Q: What does r2SCAN meta-GGA give for ZnCoON (P4/nmm) (at 600 K)?
A: The ω at 50% κ_ph accumulation is 65 cm-1 and the ω at 90% κ_ph accumulation is 226 cm-1.

Q: What does HSE06+SOC give for CuPt-ordered InGaAs2?
A: The undoped electrical conductivity over relaxation time along the a axis at 300 K is 0.00046 ×10¹⁸ per Ω m s, the undoped electrical conductivity over relaxation time along the a axis at 600 K is 0.058 ×10¹⁸ per Ω m s, the undoped electrical conductivity over relaxation time along the a axis at 900 K is 0.37 ×10¹⁸ per Ω m s, the σ_cc/τ at zero doping and T = 300 K is 0.00029 ×10¹⁸ per Ω m s, the σ_cc/τ at zero doping and T = 600 K is 0.038 ×10¹⁸ per Ω m s and the σ_cc/τ at zero doping and T = 900 K is 0.23 ×10¹⁸ per Ω m s.

Q: What does r2SCAN+rVV10 and r2SCAN give for SrZnSnSe4 (Ama2, #40) (remark: signs depend on the cell's orientation)?
A: The piezoelectric charge coefficient d15 is 3.6 pC/N, the piezoelectric charge coefficient d24 is -5.1 pC/N, the piezoelectric charge coefficient d31 is 0.2 pC/N, the piezoelectric charge coefficient d32 is -1.8 pC/N and the piezoelectric charge coefficient d33 is 0.1 pC/N.

Task: estimate the r2SCAN+rVV10 result for RuRhCoNi2 (Cm, #8).
Answer: mean density of states in a window of roughly ±0.4 eV centred on E_F 1.134 states/eV per atom, near-E_F spin polarization -20.44 % and maximum site-projected spin moment 2.070 Bohr magnetons

Task: estimate the r2SCAN meta-GGA result for B2 TiCo(221) surface.
Answer: E_surf 2.63 J/m²

Task: estimate the r2SCAN meta-GGA result for Ba2MnZn2As2O2 (I4/mmm).
Answer: square root of the c-axis mean-square displacement (MSD) of Ba at 298 K 0.097 angstrom, r.m.s. amplitude of thermal vibration of Ba transverse to the c-axis at T = 298 K 0.088 angstrom, square root of the c-axis mean-square displacement (MSD) of Mn at 298 K 0.147 angstrom, r.m.s. amplitude of thermal vibration of Mn transverse to the c-axis at T = 298 K 0.074 angstrom, square root of the c-axis mean-square displacement (MSD) of Zn at 298 K 0.110 angstrom and r.m.s. amplitude of thermal vibration of Zn transverse to the c-axis at T = 298 K 0.103 angstrom

Task: estimate the r2SCAN+rVV10 result for a cubic Rh(100)/cubic PdCu3(100) stack, coincidence cell 2.
Answer: ideal work of separation 4.88 J/m², shortest film–substrate distance 2.62 angstrom and work function difference (Rh minus PdCu3) 0.581 eV

Task: estimate the HSE06 hybrid DFT result for Magnéli phase V7O13.
Answer: magnetization M 0.45 Bohr magnetons per atom

Task: estimate the r2SCAN+rVV10 result for a cubic Ni3Si(100)/hexagonal ZrTe(10-10) stack.
Answer: ideal work of separation 2.17 J/m², shortest film–substrate distance 2.36 angstrom and work function difference (Ni3Si minus ZrTe) 0.43 eV

Task: estimate the r2SCAN+rVV10 result for La3ScAs4 (R-3m).
Answer: calculated density 5.85 g/cm^3, formation energy with respect to competing phases 44 meV per atom, E_coh 5.38 eV per atom and Fermi-level density of states 0.06 per eV per atom

Q: What does r2SCAN meta-GGA give for Li2LaPd2 (Fmmm, #69)?
A: The cell parameter a is 5.580 angstrom, the b is 5.560 angstrom, the c is 12.64 angstrom, the calculated density is 6.191 g/cm^3, the mean nearest-neighbor separation is 2.752 angstrom and the average nearest-neighbor distance around Li (CN = 8) is 2.726 angstrom.

Task: estimate the r2SCAN meta-GGA result for NiRh3Al4 (P4/mmm, #123).
Answer: incompressibility 205 GPa

Q: What does MACE-MPA-0 (machine-learned potential) give for TaTiNb16 (C2/m, #12)?
A: The E_form is 0.00 eV per atom.

Task: estimate the DFT (PBEsol) result for RbZnP (P4/nmm) (remark: without LO-TO splitting).
Answer: highest-frequency Γ mode without LO–TO splitting 274 cm-1

Task: estimate the HSE06 hybrid DFT result for NaAl5Ti2O12 (Pbam, #55).
Answer: calculated minimum direct energy gap 4.50 eV and calculated band gap with SOC 4.50 eV

Task: estimate the r2SCAN meta-GGA result for double perovskite Nd2NiRuO6.
Answer: incompressibility 184 GPa

Q: What does r2SCAN meta-GGA give for Hf3Zr2As2 (C2/m, #12)?
A: The ρλ along the worst axis is 26.8 ×10⁻¹⁶ Ω m².

Task: estimate the r2SCAN+U+rVV10 result for RbBiVI6 (P312).
Answer: electron density-of-states effective mass 2.4 m_e, conduction band effective density of states N_c at 300 K 9.1e+19 cm⁻³, energy distance to the next-lowest conduction band with the same spin orientation 0.01 eV, hole mass 13 m_e, density-of-states mass m_d* for holes 12 m_e and valence-band effective DOS at 300 K 1e+21 cm⁻³

Q: What does r2SCAN+U give for o-YMO?
A: The absolute difference between majority- and minority-spin VBM energies is 1.70 eV and the spin splitting between the conduction band edges is 1.92 eV.

Q: What does r2SCAN meta-GGA give for Hf2ZrGaN (Cmcm, #63)?
A: The E_form is -1.15 eV per atom.

Q: What does r2SCAN+rVV10 give for an orthorhombic NiGe(001)/hexagonal Tl(10-10) stack?
A: The ideal work of separation is 1.56 J/m², the shortest film–substrate distance is 2.69 angstrom and the work function difference (NiGe minus Tl) is 0.873 eV.

Task: estimate the r2SCAN+U result for inverse trirutile Cr2WO6 (P42/mnm).
Answer: largest local moment 2.40 Bohr magnetons, magnetization 0.00 T and energy gain of the FM state over the most stable alternative spin configuration -10 meV per magnetic atom
When Cr2WO6 (P42/mnm) is measured, the ordered moment is 2.14 μB (for Cr, 4.2 K).

Q: What does PBE0 give for SnP2S6 (R3, #146)?
A: The calculated minimum direct energy gap is 3.23 eV.

Task: estimate the HSE06 hybrid DFT result for BaNiTe2 (Cmcm, #63).
Answer: calculated minimum direct energy gap 0.76 eV and calculated band gap with SOC 0.39 eV